First-principles data

Within r2SCAN+rVV10, a self-trapped hole in BaGaAlTe4 (P4/nbm) (remark: no self-trapped carrier was found) is found to have a trapping energy E_trap of 0.00 eV. A self-trapped hole in Ag2Al2Se3S (C2) was studied in r²SCAN (remark: no self-trapped carrier was found), where its trapping energy E_trap equals 0.00 eV. A self-trapped electron in IrSbS (Pbca) was studied in r²SCAN (remark: no self-trapped carrier was found), where its trapping energy E_trap equals 0.00 eV. Within r²SCAN, hole self-trapping in SnMgAg2S4 (P-42m) (remark: no self-trapped carrier was found) is found to have a trapping energy E_trap of 0.00 eV.